| Compound | Functional | Remark | Result |
|---|---|---|---|
| Sn(100)–ML GeSe interface | r2SCAN+rVV10 | - | unrelaxed work of separation 0.535 J/m²; spacing 3.211 Å; work function of the contact 4.155 eV; change of vacuum level on adding the sheet 0.147 eV |
| TiSe₂–ML MoS₂ interface | r2SCAN+rVV10 | - | unrelaxed work of separation 0.280 J/m²; spacing 3.376 Å; work function of the contact 5.524 eV; change of vacuum level on adding the sheet -0.070 eV |
| Os(0001)–ML GeSe interface | r2SCAN+rVV10 | the sheet didn't stay whole | unrelaxed work of separation 2.153 J/m²; spacing 2.42 Å; work function of the contact 5.447 eV; change of vacuum level on adding the sheet -1.251 eV |
| NiSi₂(110)–ML PtSe₂ interface | r2SCAN+rVV10 | - | unrelaxed work of separation 0.507 J/m²; spacing 2.87 Å; work function of the contact 4.80 eV; change of vacuum level on adding the sheet 0.0901 eV |
| monolayer phosphorene on Y(0001) | r2SCAN+rVV10 | the sheet didn't stay whole | unrelaxed work of separation 3.880 J/m²; spacing 2.087 Å; work function of the contact 3.346 eV; change of vacuum level on adding the sheet 1.165 eV |
| Cd(0001)–ML GaTe interface | r2SCAN+rVV10 | - | unrelaxed work of separation 0.349 J/m²; spacing 3.47 Å; work function of the contact 3.935 eV; change of vacuum level on adding the sheet -0.092 eV |
| Hf(0001)–ML WS₂ interface | r2SCAN+rVV10 | the sheet didn't stay whole | unrelaxed work of separation 2.66 J/m²; spacing 1.80 Å; work function of the contact 4.57 eV; change of vacuum level on adding the sheet -0.0144 eV |
| Nb₂CS₂–ML WSSe (Se side down) interface | r2SCAN+rVV10 | - | unrelaxed work of separation 0.376 J/m²; spacing 3.216 Å; work function of the contact 5.786 eV; change of vacuum level on adding the sheet 0.155 eV |
| Ru(10-10)–ML ZrSe₃ interface | r2SCAN+rVV10 | the sheet didn't stay whole | unrelaxed work of separation 3.27 J/m²; spacing 1.88 Å; work function of the contact 4.86 eV; change of vacuum level on adding the sheet 0.426 eV |
| Sc(10-10)–ML SnS interface | r2SCAN+rVV10 | the sheet didn't stay whole | unrelaxed work of separation 4.40 J/m²; work function of the contact 3.65 eV; change of vacuum level on adding the sheet 0.366 eV |
| TiN(100)–ML MoSSe (Se side down) interface | r2SCAN+rVV10 | - | unrelaxed work of separation 0.627 J/m²; spacing 3.08 Å; work function of the contact 2.86 eV; change of vacuum level on adding the sheet 1.78 eV |
| Ni(111)–ML Bi₂Te₃ interface | r2SCAN+rVV10 | - | unrelaxed work of separation 1.42 J/m²; spacing 2.19 Å; work function of the contact 5.03 eV; change of vacuum level on adding the sheet -0.547 eV |
| Ag(100)–ML ZrSe₂ interface | r2SCAN+rVV10 | - | unrelaxed work of separation 0.853 J/m²; spacing 2.535 Å; work function of the contact 4.336 eV |
| monolayer PtSe2 on AuIn2(111) | r2SCAN+rVV10 | - | unrelaxed work of separation 0.616 J/m²; spacing 2.55 Å; work function of the contact 4.22 eV; change of vacuum level on adding the sheet 0.626 eV |
| monolayer WSe2 on Ir(110) | r2SCAN+rVV10 | - | unrelaxed work of separation 1.315 J/m²; spacing 2.371 Å; work function of the contact 4.978 eV |
| In(101)–ML BiOI interface | r2SCAN+rVV10 | - | unrelaxed work of separation 0.314 J/m²; spacing 3.53 Å; work function of the contact 3.95 eV; change of vacuum level on adding the sheet 0.406 eV |